First-principles data

Within r²SCAN, CaC4O4 [C2/m] is found to have a clamped-ion dielectric permittivity ε(∞) of 2.95, a minimum optical phonon frequency at q = 0 of 54 cm⁻¹ and a highest zone-centre vibrational frequency including the LO shift of 1843 cm⁻¹.
Within r²SCAN, CaHfSiO$_{5}$ [#15] is found to have a clamped-ion dielectric permittivity ε(∞) of 3.34, a minimum optical phonon frequency at q = 0 of -51 cm⁻¹ and a highest zone-centre vibrational frequency including the LO shift of 1006 cm⁻¹.
ZrO(SO4) [P4/nmm] was studied in r²SCAN, where its clamped-ion dielectric permittivity ε(∞) equals 3.45, its minimum optical phonon frequency at q = 0 equals 16 cm⁻¹, its highest zone-centre vibrational frequency including the LO shift equals 1265 cm⁻¹ and its average frequency ω$_{avg}$ of the polar lattice vibrations equals 130 cm⁻¹.
hexagonal perovskite Ba$_{5}$Nb$_{4}$O$_{15}$ was studied in r²SCAN, where its clamped-ion dielectric permittivity ε(∞) equals 4.64, its minimum optical phonon frequency at q = 0 equals 66 cm⁻¹, its highest zone-centre vibrational frequency including the LO shift equals 855 cm⁻¹ and its average frequency ω$_{avg}$ of the polar lattice vibrations equals 92 cm⁻¹.
Within HSE, MgB$_{2}$O$_{4}$ [#60] is found to have a clamped-ion dielectric permittivity ε(∞) of 2.56, a minimum optical phonon frequency at q = 0 of 87 cm⁻¹ and a highest zone-centre vibrational frequency including the LO shift of 1607 cm⁻¹.
Na$_{3}$LuF$_{6}$ [#8] was studied in r²SCAN, where its clamped-ion dielectric permittivity ε(∞) equals 2.04.
Within HSE, Fr$_{2}$GeF$_{6}$ [#225] is found to have a clamped-ion dielectric permittivity ε(∞) of 1.99, a minimum optical phonon frequency at q = 0 of 43 cm⁻¹ and a highest zone-centre vibrational frequency including the LO shift of 615 cm⁻¹.
Cs3Bi2Cl9 [P-3m1] was studied in r²SCAN, where its clamped-ion dielectric permittivity ε(∞) equals 3.31.
ZrSnSe$_{4}$ [#36] was studied in r²SCAN, where its clamped-ion dielectric permittivity ε(∞) equals 8.71.
Within r²SCAN, Sr$_{2}$Nb$_{2}$O$_{7}$ [#4] is found to have a clamped-ion dielectric permittivity ε(∞) of 4.38, a minimum optical phonon frequency at q = 0 of -23 cm⁻¹ and a highest zone-centre vibrational frequency including the LO shift of 877 cm⁻¹.
KLiBe$_{2}$F$_{6}$ [#15] was studied in r²SCAN, where its clamped-ion dielectric permittivity ε(∞) equals 1.94.
Within r²SCAN, Zn2KRb2F7 [#139] is found to have a clamped-ion dielectric permittivity ε(∞) of 2.25.
ScTiTaO$_{6}$ [#102] was studied in r²SCAN, where its clamped-ion dielectric permittivity ε(∞) equals 5.51, its minimum optical phonon frequency at q = 0 equals -8 cm⁻¹ and its highest zone-centre vibrational frequency including the LO shift equals 841 cm⁻¹.
Within r²SCAN, Sr$_{2}$ZrSi$_{3}$O$_{10}$ [#2] is found to have a clamped-ion dielectric permittivity ε(∞) of 3.29, a minimum optical phonon frequency at q = 0 of 76 cm⁻¹, a highest zone-centre vibrational frequency including the LO shift of 1038 cm⁻¹ and an average frequency ω$_{avg}$ of the polar lattice vibrations of 185 cm⁻¹.
In experiments on V2O5 (Pmmn), the electronic permittivity is 4. Within r²SCAN, B-V2O5 [C2/c] is found to have a clamped-ion dielectric permittivity ε(∞) of 7.94, a lowest optic-mode frequency ω$_{opt}$,min of 103 cm⁻¹, a highest zone-centre vibrational frequency including the LO shift of 1008 cm⁻¹ and a negative-permittivity bandwidth in the 770–1250 cm⁻¹ range of 0 cm⁻¹.
Within r²SCAN, Na$_{2}$Be$_{3}$Al$_{2}$F$_{14}$ [#1] is found to have a clamped-ion dielectric permittivity ε(∞) of 1.72.
Ca$_{2}$Nb$_{2}$O$_{7}$ [#33] was studied in r²SCAN, where its clamped-ion dielectric permittivity ε(∞) equals 4.91, its minimum optical phonon frequency at q = 0 equals 36 cm⁻¹, its highest zone-centre vibrational frequency including the LO shift equals 891 cm⁻¹, its ionic dielectric constant ε$_{ion}$ equals 122.8 and its average frequency ω$_{avg}$ of the polar lattice vibrations equals 63 cm⁻¹.
NaLa$_{5}$Ti$_{5}$O$_{18}$ [#146] was studied in r²SCAN, where its clamped-ion dielectric permittivity ε(∞) equals 5.55, its minimum optical phonon frequency at q = 0 equals 59 cm⁻¹, its highest zone-centre vibrational frequency including the LO shift equals 808 cm⁻¹ and its average frequency ω$_{avg}$ of the polar lattice vibrations equals 103 cm⁻¹.
Na$_{2}$HfSe$_{3}$ [#12] was studied in r²SCAN, where its clamped-ion dielectric permittivity ε(∞) equals 6.14.
NaTlS [#129] was studied in HSE, where its clamped-ion dielectric permittivity ε(∞) equals 6.38, its minimum optical phonon frequency at q = 0 equals 43 cm⁻¹, its highest zone-centre vibrational frequency including the LO shift equals 270 cm⁻¹ and its average frequency ω$_{avg}$ of the polar lattice vibrations equals 64 cm⁻¹.
NaTa(BO3)2 [R-3] was studied in HSE, where its clamped-ion dielectric permittivity ε(∞) equals 3.10, its minimum optical phonon frequency at q = 0 equals 134 cm⁻¹ and its highest zone-centre vibrational frequency including the LO shift equals 1454 cm⁻¹.
Within r²SCAN, Hf$_{3}$Cl$_{10}$ [#12] is found to have a clamped-ion dielectric permittivity ε(∞) of 4.20.
Within r²SCAN, Rb2NaZn3P3 [P-62m] is found to have a clamped-ion dielectric permittivity ε(∞) of 7.12, a lowest optic-mode frequency ω$_{opt}$,min of 31 cm⁻¹, a highest zone-centre vibrational frequency including the LO shift of 377 cm⁻¹ and a ν(Na) for oscillation in unison with its own images of 91 cm⁻¹.
Sn$_{2}$SeBr$_{2}$ [#12] was studied in r²SCAN, where its clamped-ion dielectric permittivity ε(∞) equals 7.83.